DFT results

1. EuHCl (space group P4/nmm), +1% uniaxial strain along [110]: PBEsol+SOC magnetic moment 2.3 μ_B/atom
2. DyYS2Br2 (space group Pmm2): r²SCAN+rVV10 electron band mass 0.82 m_0
3. CsLi2P (space group Pmmn): r²SCAN r²SCAN energy gap without spin-orbit interaction 1.39 eV
4. Ba5In4Te4S7 (space group Imm2), neutral Te vacancy, site 4d at 0 0.09 0.65, Te-rich: r²SCAN+rVV10 unrelaxed defect formation energy 3.00 eV, net moment change 0.0 μ_B
5. shandite-type Ni3Pb2Se2 (space group R-3m): r²SCAN μ_0M_s 0.028 T, electron spin polarisation at εF -42 %
6. rock-salt HfN (space group Fm-3m), N migration by the vacancy mechanism, path: the easiest: r²SCAN on a learned potential's paths migration energy 3.30 eV
7. Sr4ZnIn, (110) film, about 8 Å thick, with Ga for the outermost In: HSE12+SOC calculated band gap 0.0 eV
8. Mg3BN3 (space group P63/mmc): derived from diffusion Monte Carlo on cohesion (with LDA's fixed nodes) and from the RPA on formation and cohesion (on r²SCAN's orbitals) cohesive energy missed by the RPA 0.22 eV per atom
9. LaAgIn3 (space group I4mm): r²SCAN shear modulus of elasticity 29.3 GPa, elastic modulus 76.6 GPa, Poisson ratio 0.31, ρ 7.67 g/cm^3, bulk modulus 65.3 GPa, elastic anisotropy (universal index) 0.17
10. Y8AuTe4Se3 (space group R-3m): r²SCAN+rVV10 reflectance at a wavelength of 450 nm 23 %, reflectance at a wavelength of 550 nm 30 %, reflectance at a wavelength of 633 nm 37 %, reflectance at a wavelength of 650 nm 38 %
11. La4AlSnO (space group Cmcm): r²SCAN enthalpy of formation -1.3 eV per atom
12. KSeH (space group R3m): HSE06+D3 volume 24 Å^3/atom
13. Y2Sc2AlN5 (space group R3m): r²SCAN calculated band gap 0.5 eV
14. In2TiWB4O6N4 (space group P312): r²SCAN calculated band gap 1.9 eV
15. Lu2TiO5 (space group Pnma): HSE calculated band gap 5.2 eV
16. ZnGaAlO4 (space group Imma), (001) surface: r²SCAN surface energy γ 1.4 J/m²